Simulation summary

At the r²SCAN+D4 level, C2N2S2 (space group Fdd2) shows a cell volume per atom of 21 Å³/atom.